Computed values

Calculations on Bi<sub>2</sub>Se<sub>2</sub>S (space group Pnma, #62) with DFT-r2SCAN yield a unit cell volume (20 atoms) of 576.6 Å³. Calculations on Fe<sub>3</sub>Mo<sub>3</sub>Co intermetallic (space group I4mm, #107) with DFT-PBEsol yield a volume of the conventional unit cell of 178.2 Å³ and a number of atoms in the cell of 14. With DFT (LDA), we obtain for NaIrS<sub>2</sub> (sodium iridium sulfide) (space group P-3m1, #164) a unit-cell volume of 68.96 Å³ and a number of formula units Z of 1. With DFT-HSE06, we obtain for BaOsF<sub>6</sub> (barium osmium fluoride) (space group R-3m, #166) a cell volume (hexagonal axes) of 362.5 Å³, a number of atoms in the cell of 24 and a volume per atom of 15.10 Å³. With DFT-HSE06, we obtain for SrMgZn2Si2 (space group C2/m) a conventional cell volume (12 atoms) of 245.3 Å³. With MACE-MPA-0 (machine-learned potential), we obtain for CsInS2 (space group I4/mcm) a volume of the conventional unit cell (16 atoms) of 513.2 Å³ and a volume per atom of 32.08 Å³. Calculations on AgCuGa<sub>2</sub>Se<sub>4</sub> (silver copper gallium selenide) (space group I-42m, #121) with DFT-HSE06 yield a volume of the conventional unit cell (Z = 2) of 376.8 Å³. Calculations on TaRh<sub>6</sub>Sb (tantalum rhodium antimonide) (space group Fm-3m, #225) with DFT-r2SCAN yield a volume of the unit cell (Z = 4) of 471.4 Å³. With DFT-r2SCAN, we obtain for La<sub>4</sub>Pt<sub>3</sub>Ga intermetallic (space group Pmm2, #25) a cell volume (Z = 1) of 207.8 Å³. Calculations on Hf<sub>3</sub>RuZn<sub>2</sub> intermetallic (space group P4/mmm, #123) with DFT-r2SCAN yield a cell volume V of 104.3 Å³, a number of atoms in the cell of 6 and a volume per atom of 17.39 Å³. Calculations on YC<sub>2</sub> (yttrium carbide) (space group C2/c, #15) with PET-OMat-S (machine-learned potential) yield a cell volume (Z = 4) of 169.7 Å³ and a volume per atom of 14.14 Å³. With DFT-r2SCAN, we obtain for CdSnO<sub>3</sub> (cadmium tin oxide) (space group Pnma, #62) a unit cell volume (20 atoms) of 242.4 Å³. Calculations on Na<sub>2</sub>S (sodium sulfide) (space group P6<sub>3</sub>/mmc, #194) with PBEsol+D3(BJ) yield a unit cell volume of 110.6 Å³, a number of formula units Z of 2 and a volume per atom of 18.44 Å³. Calculations on RuCuAl<sub>6</sub> intermetallic (space group Fm-3m, #225) with PET-OMAD-S (machine-learned potential) yield a unit-cell volume of 455.7 Å³ and a number of formula units Z of 4. Calculations on LaCo2Ga9 (space group P6/mmm) with DFT-r2SCAN yield a volume of the conventional unit cell of 202.1 Å³ and a number of formula units Z of 1. With DFT-PBEsol, we obtain for Li<sub>3</sub>Ga intermetallic (space group Fm-3m, #225) (remark: doubtful) a unit-cell volume of 248.2 Å³, a number of formula units Z of 4 and a volume per atom of 15.51 Å³. With DFT-r2SCAN, we obtain for Cu<sub>2</sub>SiO<sub>3</sub> (space group Cmcm, #63) a unit cell volume (24 atoms) of 336.7 Å³. Calculations on Ga<sub>2</sub>SeS (space group P-3m1, #164) with PBE+D3(BJ) yield a unit cell volume of 183.7 Å³ and a number of formula units Z of 2. Calculations on GeAs (space group I4mm) with DFT-r2SCAN yield a cell volume (Z = 2) of 81.52 Å³ and a volume per atom of 20.38 Å³. With DFT-PBEsol, we obtain for BaAu<sub>2</sub>PbTe<sub>4</sub> (barium gold lead telluride) (space group I222, #23) (remark: doubtful: it relaxed to a cell whose proportions differ from the given one's by over 8%) a unit-cell volume of 517.4 Å³, a number of atoms in the cell of 16 and a volume per atom of 32.34 Å³. With DFT-r2SCAN, we obtain for Th2Ir5B4 (space group Fmmm) a cell volume V (44 atoms) of 631.0 Å³. With PET-OMat-S (machine-learned potential), we obtain for KLaSe<sub>2</sub> (potassium lanthanum selenide) (space group R-3m, #166) a cell volume V (hexagonal axes, Z = 3) of 395.2 Å³. Calculations on defect chalcopyrite HgGa<sub>2</sub>Se<sub>4</sub> with DFT-r2SCAN yield a volume of the unit cell (14 atoms) of 366.1 Å³. Calculations on CaY<sub>2</sub>PPo<sub>2</sub> (space group P-3m1, #164) with r2SCAN+rVV10 yield a cell volume (Z = 1) of 172.4 Å³ and a volume per atom of 28.73 Å³. Calculations on CuMnF<sub>5</sub> (copper manganese fluoride) (space group C2/c, #15) with DFT-r2SCAN yield a cell volume V (Z = 4) of 368.5 Å³. Calculations on MgMnCo<sub>2</sub>Ag<sub>2</sub> intermetallic (space group P2<sub>1</sub>/m, #11) with DFT-PBEsol yield a volume of the unit cell of 166.7 Å³ and a number of formula units Z of 2. With r2SCANh, we obtain for LuBi16Mg7O48 (space group Fmmm) a unit cell volume of 3675 Å³, a number of atoms in the cell of 288 and a volume per atom of 12.76 Å³. Calculations on Sr<sub>4</sub>Mo<sub>3</sub>O<sub>10</sub> (strontium molybdenum oxide) (space group I4/mmm, #139) with DFT-r2SCAN yield a unit-cell volume of 451.5 Å³ and a number of atoms in the cell of 34. With B1WC, we obtain for Al3PAs2 (space group P3m1) a volume of the conventional unit cell (Z = 2) of 261.1 Å³. With MACE-MPA-0 (machine-learned potential), we obtain for Pd<sub>10</sub>ZnAg intermetallic (space group C2/m, #12) a unit cell volume of 373.4 Å³ and a number of atoms in the cell of 24. With mBEEF, we obtain for InGaAl2Sb4 (space group Cm) a cell volume V of 489.4 Å³, a number of atoms in the cell of 16 and a volume per atom of 30.59 Å³. With r2SCAN+D4, we obtain for NbI<sub>4</sub> (niobium iodide) (space group Cmc2<sub>1</sub>, #36) a cell volume of 1504 Å³ and a number of atoms in the cell of 40.